Computed values

Ca$_2$(BO$_3$)Cl (space group No. 14) was studied in r²SCAN, where its abs(C$_Q$) for Cl equals 5.98 MHz and its highest pure quadrupole resonance frequency of chlorine equals 3.45 MHz. Within r2SCAN+rVV10, LiCdPSe$_4$ (space group No. 82) is found to have a distance to the convex hull of 49 meV atom⁻¹, a cohesive energy E$_c$ of 3.04 eV atom⁻¹ and a theoretical density of 4.19 g/cm³. SrAlGeF (space group P4/nmm) was studied in HSE06+SOC, where its intrinsic thermopower at 300 K with a scattering rate proportional to the density of states equals -94 uV/K, its intrinsic thermopower at 600 K with a scattering rate proportional to the density of states equals -67 uV/K and its intrinsic thermopower at 900 K with a scattering rate proportional to the density of states equals -48 uV/K. Within SCAN+rVV10, the neutral O vacancy (V$_\text{O}$) (next to 1 Mg and 2 Si) in a sheet of MgSnSi$_2$O$_6$ (30-atom cell, from the pure elements) (remark: doubtful: it includes the strain energy of another functional's geometry) is found to have an E$_{form}$ of 6.60 eV. The (001) surface of LuVO4 (space group P2/c) (10.1 Å film) was studied in HSE, where its surface electron affinity (EA) equals 4.56 eV. Within r²SCAN, CrRhP (space group Pnma) is found to have a ρ × λ (worst axis) of 239 ×10⁻¹⁶ Ω m². Within r²SCAN, Pd$_9$AuGa$_2$ (space group No. 123) is found to have a bulk modulus B$_0$ of 177 GPa. Conduction electrons in melilite-type Ca$_2$MgSi$_2$O$_7$ was studied in HSE06+SOC, where its thermopower S with 1e+18 carriers/cm³ at 300 K equals -399 uV/K, its thermopower S with 1e+19 carriers/cm³ at 300 K equals -209 uV/K and its thermopower S with 1e+20 carriers/cm³ at 300 K equals -67 uV/K.